First-principles data

hexagonal CsCaCO3F (P-62m)
functional: DFT-r2SCAN
remark: signs depend on the cell's orientation
second-harmonic coefficient (d11): 1.36 pm/V

high-temperature cubic KClO4
functional: DFT-r2SCAN
remark: signs depend on the cell's orientation
second-harmonic coefficient (d14): -0.51 pm/V

cubic Cd3MgTe4 (P-43m)
functional: DFT-r2SCAN
remark: signs depend on the cell's orientation
second-harmonic coefficient (d14): 42.9 pm/V

hexagonal ZnS (P63mc)
functional: DFT-r2SCAN
remark: signs depend on the cell's orientation
second-harmonic coefficient (d33): 11.5 pm/V
second-harmonic coefficient (d31): -5.53 pm/V

tetragonal ZrCa2F8 (I-42m)
functional: DFT-r2SCAN
remark: signs depend on the cell's orientation
second-harmonic coefficient (d14): 0.05 pm/V

orthorhombic MgCaSrSbAs (Cmc21)
functional: DFT-r2SCAN
remark: signs depend on the cell's orientation
second-harmonic coefficient (d31): -19.3 pm/V
second-harmonic coefficient (d33): -13.4 pm/V
second-harmonic coefficient (d32): 2.42 pm/V

monoclinic CsVO5Se (P21)
functional: DFT-r2SCAN
remark: signs depend on the cell's orientation
second-harmonic coefficient (d22): -4.51 pm/V
second-harmonic coefficient (d14): 2.23 pm/V
second-harmonic coefficient (d16): -2.23 pm/V
second-harmonic coefficient (d23): -1.19 pm/V

cubic Ca8N4Se (F-43m)
functional: DFT-r2SCAN
remark: signs depend on the cell's orientation
second-harmonic coefficient (d14): -38.3 pm/V

Y(HCO2)3 (R3m)
functional: DFT-r2SCAN
remark: signs depend on the cell's orientation
second-harmonic coefficient (d22): 2.10 pm/V
second-harmonic coefficient (d33): -0.59 pm/V
second-harmonic coefficient (d31): -0.17 pm/V